First-principles data

crystal; symmetry; case; method; free-carrier plasma frequency ω_p [eV]
K4Cd6As5; No. 139; wavelength: 1550, thickness: 10; r2SCAN, from the optical spectrum; 2.45
SrCaInN; No. 129; -; r2SCAN+rVV10, from the optical spectrum; 3.42
VWP2; No. 164; -; r2SCAN, from the optical spectrum; 4.18
LiCaPd; No. 62; wavelength: 633, thickness: 10; PBEsol, from the optical spectrum; 3.55